First-principles data

When Li2Ag2MgCl6 (C2/m, monoclinic) is calculated with r2SCAN, the ΔHf is -1.56 eV per atom. We ran r2SCAN+U on Ba3Ti2VO8 (P-3m1, trigonal) and found that its number of electrons in occupied 2p states per O atom is 5.0 and its occupied O 2p band center relative to the valence band maximum is -4.26 eV. We ran HSE06 on PtU2S4 (Fdd2, orthorhombic) and found that its theoretical energy band gap is 1.46 eV. We ran r2SCAN+rVV10 on K3TeI7 (Cm, monoclinic) and found that its convex hull distance ΔE_hull is 72 meV/atom, its E_coh is 2.34 eV per atom, its crystallographic density Dx is 3.94 g/cm3 and its E_form (SOC) is -0.926 eV per atom. We ran phonons alone in r2SCAN, at 300 K on CaNi2GeAs (I4mm, tetragonal) and found that its electronic mean free path ℓ at room temperature from r²SCAN, with any spin–orbit coupling correction included is 4.6 nm and its phonon-limited electrical resistivity at room temperature (r2SCAN, including any spin-orbit correction) is 29.57 micro-ohm cm. When n-type carriers in In3HfF7 (Cm, monoclinic) is calculated with r2SCAN + spin-orbit coupling, the S at carrier concentration 1e+18 cm⁻³ and T = 900 K is -657 uV/K, the S at carrier concentration 1e+19 cm⁻³ and T = 900 K is -459 uV/K, the S at carrier concentration 1e+20 cm⁻³ and T = 900 K is -264 uV/K and the S at carrier concentration 1e+21 cm⁻³ and T = 900 K is -101 uV/K. When Na4CuO3 (Cc, monoclinic) is calculated with r2SCAN, the convex hull distance ΔE_hull is 37 meV/atom, the E_coh is 3.34 eV per atom and the crystallographic density Dx is 2.94 g/cm3. We ran PBEsol on CdTiTeO6 (P312, trigonal) and found that its stiffness matrix element C33 is 132.7 GPa, its stiffness matrix element C44 is 33.95 GPa, its Poisson's ratio (Voigt–Reuss–Hill average) is 0.330, its speed of sound (longitudinal, polycrystalline) is 5.670 km/s, its S-wave velocity of the polycrystalline material is 2.855 km/s and its Debye temperature from elastic constants is 413.1 K. When Rb4PuF10 (P4/m, tetragonal) is calculated with r2SCAN, the electron effective mass along [001] is 5.0 m0. When TlGa4AlSb6 (P3m1) is calculated with rev-vdW-DF2, the ΔHf is -0.06 eV per atom. We ran WC on cubic magnesium peroxide (+1.5% [001] uniaxial strain) and found that its cell volume per atom is 9.7 Å^3/atom. We ran r2SCAN shifted to the HSE06 gap on La2AgGaS5 (Cmc21, orthorhombic) and found that its theoretical E_onset − Eg is 0.11 eV, its absorption threshold for vertical transitions at α = 10 μm⁻¹ is 3.40 eV, its 589 nm absorption coefficient due to k-conserving transitions is 0.00 per μm and its ideal solar cell efficiency η (thickness L = 0.5 μm, direct absorption) is 16.6 %. We ran PBEsol on magnesium metasilicate post-perovskite (uniaxial strain ∥ [100]: +2.4%, transverse dimensions constant) and found that its effective mass of electrons is 0.37 m0. When Zr2MoIn (P4/mmm, tetragonal) is calculated with r2SCAN, the rigidity modulus is 48 GPa and the Young's modulus is 127 GPa. When Sc2N (I41/amd, tetragonal) is calculated with HSE06, the mean density of states in a window of roughly ±0.2 eV centred on EF is 0.739 states/eV per atom. When the (001) surface of Pd3CuZn (Cmcm) (4.0 Å film) is calculated with r2SCAN, the mean density of states in a window of roughly ±0.2 eV centred on EF is 0.588 states/eV per atom. When TlPuBr4 (C2/m) is calculated with r2SCAN+rVV10, the M_tot (monolayer) is 5 μB per formula unit, the out-of-plane distance between a layer's outermost nuclei is 3.19 angstrom, the center-to-center distance between adjacent layers in the bulk is 5.70 angstrom and the shortest interlayer contact is 3.67 angstrom. When Mg on Sc's site in Sr2ScTaO6 (P21/c) is calculated with r2SCAN with HSE06 band edges (remark: further charges may be stable), the E(−/0) - E_VBM is 0.84 eV and the E_CBM - E(−/0) is 4.25 eV. When copper(I) dicyanamide (CuC2N3) (Cmcm, orthorhombic) (ε_biax = +2% in the (001) plane) is calculated with r2SCAN+D3(BJ), the strain energy Es is 0.948 meV/atom and the direction-averaged in-plane stress σip (positive for tension) is 0.556 GPa. When Ba2Al3Ge (Pmm2, orthorhombic) is calculated with r2SCAN, the total magnetic moment per atom is 0.00 μB/atom. We ran r2SCAN+rVV10 on double perovskite cesium sodium indium chloride and found that its total magnetic moment per atom is 0.00 μB/atom. When the Sn(i) defect in SrSnS3 (Pnma, orthorhombic) is calculated with r2SCAN with HSE06 band edges (remark: further charges may be stable), the zero-phonon line for electron capture in charge state +3 is 1.20 eV, the reorganisation energy λ for electron capture by a centre of charge +3 is 0.42 eV, the free-to-bound emission peak (radiative electron capture, initial q = +3) is 0.79 eV and the emission linewidth at room temperature for electron capture by the +3 charge state is 0.37 eV. We ran r2SCAN on bismuth magnesium titanate (Bi2MgTiO6) (P1, triclinic) (remark: signs depend on the cell's orientation) and found that its linear electro-optic coefficient r32 is -3.44 pm/V, its linear electro-optic coefficient r21 is 2.69 pm/V, its linear electro-optic coefficient r52 is 2.40 pm/V, its linear electro-optic coefficient r43 is -2.21 pm/V, its linear electro-optic coefficient r53 is 1.80 pm/V and its linear electro-optic coefficient r41 is 1.57 pm/V. When Na2Ni3Cl8 (R-3m) is calculated with r2SCAN+U, the Néel temperature TN is 12 K, the magnetic ordering temperature in the mean-field approximation is 38 K, the paramagnetic Curie–Weiss temperature is 36 K and the magnon band width is 19 meV.